When Cu3Ag3Sn2 [P-6m2] is calculated with r2SCAN meta-GGA, the total magnetic moment is 0.00 μB/formula unit.
We ran DFT (PBEsol) on ZrNi₂P₂ [I4/mmm, no. 139] and found that its total magnetic moment is 0.00 μB/formula unit.
When Mg₇Ni₃O₉ [P2/m, no. 10] is calculated with r2SCAN meta-GGA, the magnetic moment is 0.00 μB/formula unit.
We ran r2SCAN meta-GGA on LuRuO4 [Pca21] and found that its total spin moment is 0.00 μB per formula unit.
When BiSbTe₃ [P2/m, no. 10] is calculated with r²SCAN+rVV10, the magnetic moment is 0.00 μB/formula unit.
When CsCuBeCl₄ [I-4, no. 82] is calculated with DFT (PBE), the total magnetic moment is 0.00 μB/formula unit.
When rock-salt CrN [Fm-3m, no. 225] is calculated with LAK (remark: not the ground state), the net moment is 2.99 μB/formula unit.
When Pt₂IrO₆ [C2/m, no. 12] is calculated with r²SCAN+rVV10, the total spin moment is 0.00 μB per formula unit.
When Cd2Mn3O8 [C2/m] is calculated with r²SCAN+U (remark: the magnetic order is undecided), the total magnetic moment is 9.00 μB per formula unit.
When ScVAs₂ [R-3m, no. 166] is calculated with DFT (PBEsol) (remark: another spin order may be lower), the total magnetic moment is 1.57 μB/formula unit.
When Sr2Ag2MnO2Se2 [I4/mmm] is calculated with HSE06 hybrid DFT (remark: another spin order may be lower), the magnetic moment per formula unit is 4.93 μB.
We ran HSEsol on Rb₈Li₈Mg₇RuO₁₆ [Cm, no. 8] and found that its total magnetic moment per formula unit is 0.00 μB.
We ran DFT (PBEsol) on SbFeO₃ [R3m, no. 160] (remark: not the ground state) and found that its total magnetization is 3.36 μB per formula unit.
When chalcopyrite ZnSiP₂ is calculated with r²SCAN+rVV10, the total spin moment is 0.00 μB/formula unit.
When MnCoGe [F-43m, no. 216] is calculated with r2SCAN meta-GGA, the total magnetic moment is 0.00 μB/formula unit.
When SrPuNi₂P₂ [P-3m1, no. 164] is calculated with r2SCAN meta-GGA, the net magnetic moment is 4.72 μB/formula unit.